Within DFT-r2SCAN, NiZnBi in P21/m, no. 11 is found to have an unscreened Drude plasma energy of 4.72 eV, a lowest bare plasma energy over all polarisations of 3.82 eV, a lowest plasmon excitation energy of 14.53 eV, a Q_LSP (−ε′/ε″) at 633 nm of 0.39, a total solar absorptance of an opaque surface of 37 % and a luminous transmittance T_lum for a 10 nm thin film of 23 %.
Within DFT-r2SCAN, MgZnIn in P63/mmc, no. 194 is found to have an unscreened Drude plasma energy of 7.26 eV, a lowest bare plasma energy over all polarisations of 5.67 eV, a lowest plasmon excitation energy of 11.62 eV, a Q_LSP (−ε′/ε″) at 633 nm of 1.7, a total solar absorptance of an opaque surface of 15 % and a luminous transmittance T_lum for a 10 nm thin film of 15 %.